When CaSnF6 (space group Fm-3m, no. 225) is calculated with r2SCAN, the formation enthalpy is -3.32 eV/atom.

When Hf2TaRu (space group P4/mmm) is calculated with r2SCAN, the formation enthalpy is -0.35 eV/atom.

When Y3Rh2 (space group R-3) is calculated with r2SCAN, the formation enthalpy is -0.76 eV/atom.

We ran r2SCAN on Ba2TeCl2 (space group Pnma, no. 62) and found that its formation enthalpy is -2.47 eV/atom.

We ran PBEsol on YAl2N3 (space group Imm2) and found that its formation enthalpy is -1.37 eV/atom.

We ran PBEsol on In2ZrSnF10 (space group C2/m, no. 12) and found that its formation enthalpy is -2.68 eV/atom.

When barium titanium sulfide (space group P21/c, no. 14) is calculated with r²SCANh, the formation enthalpy is -1.99 eV/atom.

We ran r²SCAN+rVV10 on Sr(HS2)(SH) (space group P21, no. 4) and found that its formation enthalpy is -0.84 eV/atom.